Calculated properties

crystal  symmetry  system  functional  remark  result
Ga2Al2N3As  P3m1  +3% biaxial strain in the (0001) plane, other dimensions held  PET-MAD-S 1.6 (machine-learned potential)  -  min. optical phonon freq. at Γ (imag. as negative) 84.02 cm⁻¹
MnFeCo3Ni3  Cmmm  -  SevenNet-l3i5 (machine-learned potential)  -  S-wave velocity of the polycrystalline material 3.107 km/s; elastic Debye temperature θD 465.8 K
Nb2Ti2CN2  Imm2  -  DFT (r2SCAN)  -  atomic volume 11.6 Å³ per atom
SbSiSe3  R-3  -  r2SCAN+rVV10  -  incompressibility 29 GPa
BaAgAu  P-6m2  -  DFT (r2SCAN)  -  unscreened free-carrier plasma energy ħω_p 3.94 eV; minimum unscreened plasma energy over polarizations 3.06 eV; lowest plasmon frequency 7.32 eV; localized surface plasmon resonance quality factor −ε1/ε2 at 633 nm 0.41; fraction of incident sunlight absorbed by an opaque specimen 47 %; visible transmittance T_vis at a film thickness of 10 nm 36 %
Mg3Ag2P2Se  P4/mmm  -  SevenNet-l3i5 (machine-learned potential)  -  heat of formation -0.46 eV per atom
Pt6AgIn8  R-3  -  DFT (r2SCAN)  -  single-crystal elastic constant C11 171 GPa; single-crystal elastic constant C12 101 GPa; single-crystal elastic constant C13 92.0 GPa; single-crystal elastic constant C33 212 GPa; single-crystal elastic constant C44 44.9 GPa; single-crystal elastic constant C14 -0.3 GPa
Cu3CoS4  P-43m  -  hybrid DFT (HSE06)  -  theoretical band gap 0.00 eV
Hf5B6  Cmmm  -  DFT (r2SCAN)  -  N(EF) 0.31 per eV per atom
Na2U2HfS6  C2/m  -  DFT (r2SCAN)  -  theoretical band gap 0.00 eV
MgNi2O3  Immm  -  r2SCAN+U shifted to the HSE06 gap  -  index of refraction for a-polarized light (589 nm) 2.04; nb(589 nm) 2.09; RI at 589 nm (along c) 2.04
Ba2CaIn3Sn4  P-4m2  -  DFT (r2SCAN)  -  abs(CQ) for Ca 1.29 MHz; highest-frequency Ca NQR line 0.277 MHz
Mg3Sc4S8  C2/m  -  DFT (r2SCAN)  -  plasma frequency ωp 3.27 eV; rms band velocity at the Fermi level 5.28 ×10⁵ m/s; λ × ρ0 24.6 ×10⁻¹⁶ Ω m²; minimum plasma energy ħω_p 2.99 eV; maximum plasma energy ħω_p 3.50 eV; product of resistivity and electron mean free path along the most favourable axis 21.8 ×10⁻¹⁶ Ω m²
La4C2Cl5  Immm  -  r2SCAN+rVV10  -  incompressibility 46 GPa
ScMg3Ag2  P63/mmc  -  DFT (r2SCAN)  -  electric field gradient Vzz at Sc -2.22 ×10²¹ V/m²; asymmetry parameter of the electric field gradient at Sc 0.00; abs(CQ) for Sc 11.8 MHz; highest-frequency Sc NQR line 2.53 MHz; electric field gradient Vzz at Ag 1.74 ×10²¹ V/m²; asymmetry parameter of the electric field gradient at Ag 0.00
Pnma CaZrO3(010) on Fm-3m CoSi2(110)  -  -  r2SCAN+rVV10  this method missed its lab check  film material's bulk k-value (static, out-of-plane) 49.4; optical dielectric constant of the film's bulk crystal along the film normal 4.23